formula; space group; system; functional; remark; result; experiment
Al2Rb4S5; No. 33; -; r²SCAN and r²SCAN+rVV10; -; "clamped-ion dielectric permittivity ε(∞) 3.37; ionic contribution to the dielectric constant 4.21; refractive index 1.84; Δn 0.055; reflectance in the transparent region below the gap 0.087; α_e 33.1 Å³ per formula unit"; -
ilmenite cobalt titanium trioxide; -; (0001) facet, Co-terminated, with 3 O beneath; r²SCAN+U; -; shift of the outer Co atoms toward the vacuum, relative to the slab midplane -0.54 Å; -
Cu2Zr4S; No. 12; -; DFT (r2SCAN); -; bulk modulus B_0 125 GPa; -
Ni3PdIr3Fe7; No. 99; -; DFT-PBEsol; -; atomic volume 12 Å3/atom; -
MnK2Br2Cl2; No. 71; -; hybrid DFT (HSE06); -; max abs(m) in Mn atomic spheres 4.44 μ_B; -
A15 V3Ir; Pm-3n; +1.5% uniaxial strain along [001]; hybrid DFT (HSE06); -; theoretical energy band gap 0.0 eV; unstrained V3Ir (A15, Pm-3n): band gap = 0 eV (a metal, no gap)
Au2SnIn; Fm-3m; -; RPA@r²SCAN; doubtful: it includes the strain energy of another functional's geometry; E_form 0.0 eV/atom; -
a-Al27.9Si8.5Ba2.3O61.2; -; -; r²SCAN+rVV10; a learned potential made the glass; "high-frequency dielectric constant 2.67; ε_s 7.81"; -